Calculations on intermetallic Na2Rh [#225] (at 1 GPa) with PBEsol+DMFT yield a largest screened d-shell local moment in the paramagnetic phase of 0.846 μB and a largest instantaneous d-shell magnetic moment of 1.029 μB. Calculations on intermetallic Ag9Cu [#123] with r2SCAN+SOC yield a volume of 16.7 A^3/atom.